{"formula": "tetragonal AlAs (aluminum arsenide)", "sg": "No. 136", "xc": "PBEsol", "unit cell volume [Å³]": 192.4, "number of atoms in the cell": 8, "volume per atom [Å³]": 24.04}
{"formula": "tetragonal Sn6Ru4Sm", "sg": "No. 121", "xc": "r2SCAN", "unit cell volume [Å³]": 464.6, "number of formula units Z": 2, "volume per atom [Å³]": 21.12}
{"formula": "monoclinic BiYO3", "sg": "No. 12", "xc": "r2SCAN", "unit cell volume [Å³]": 323.8, "number of atoms in the cell": 20}
{"formula": "Ru3Ga", "sg": "P63/mmc", "xc": "MACE-MPA-0 (machine-learned potential)", "unit cell volume (Z = 2) [Å³]": 112.8}
{"formula": "orthorhombic AlB3As4", "sg": "No. 44", "xc": "PBE+D3(BJ)", "unit cell volume (Z = 2) [Å³]": 304.5}
{"formula": "MoRu2", "sg": "P63/mmc", "xc": "LDA", "unit cell volume [Å³]": 81.91, "number of atoms in the cell": 6}
{"formula": "monoclinic ZnSn2Pb3Te6", "sg": "No. 12", "xc": "PBEsol", "unit cell volume (24 atoms) [Å³]": 734.4}
{"formula": "tetragonal SnGaAg2", "sg": "No. 123", "xc": "r2SCAN+SOC", "unit cell volume [Å³]": 77.49, "number of formula units Z": 1}